Simulation summary

r²SCAN+rVV10 predicts that grumiplucite (HgBi₂S₄) (C2/m) has a band centre from the valence band top (filled shells, S 3p) of -2.22 eV. hybrid DFT (HSE06) gives Zn₂PBr (P4̄m2) a theoretical band gap of 2.46 eV.